Simulation summary

Within DFT-PBE, Ga3InO6 (Cm, no. 8) is found to have a conventional cell volume of 237.7 Å³, a number of formula units Z of 2 and a volume per atom of 11.88 Å³.
BiRhCe (Pnma, no. 62) was studied in DFT-r2SCAN, where its conventional cell volume equals 287.2 Å³ and its number of formula units Z equals 4.
AlAgSc (P-62c, no. 190) was studied in HISS, where its conventional cell volume (18 atoms) equals 337.1 Å³.
BiScCa2O6 (R-3, no. 148) was studied in MACE-MPA-0 (machine-learned potential), where its conventional cell volume (hexagonal axes, Z = 3) equals 411.9 Å³ and its volume per atom equals 13.73 Å³.
AlGaMg4Na2Te8 (P1, no. 1) was studied in r²SCAN+rVV10, where its conventional cell volume equals 539.7 Å³, its number of formula units Z equals 1 and its volume per atom equals 33.73 Å³.
Within DFT-r2SCAN, half-Heusler CoMnSb (F-43m, no. 216) is found to have a conventional cell volume of 200.0 Å³ and a number of formula units Z of 4.
Within DFT-PBE, Ga4AlAs5 (I-4) is found to have a conventional cell volume (20 atoms) of 474.0 Å³.
Within r²SCAN+rVV10, CuTiSb (F-43m, no. 216) is found to have a conventional cell volume (Z = 4) of 222.8 Å³.
Within PET-OMAD-S (machine-learned potential), Ge5C (I-4m2, no. 119) is found to have a conventional cell volume of 224.3 Å³ and a number of atoms in the cell of 12.
Within DFT-PBEsol, CaMgSe2 (R3m) is found to have a conventional cell volume (hexagonal axes, Z = 3) of 274.1 Å³.
Ir3ScB4 (P6_3/m, no. 176) was studied in r²SCAN+rVV10, where its conventional cell volume (16 atoms) equals 170.9 Å³ and its volume per atom equals 10.68 Å³.
Zr2GeSeS4 (P2_1/m, no. 11) was studied in DFT-HSE06, where its conventional cell volume equals 421.1 Å³ and its number of atoms in the cell equals 16.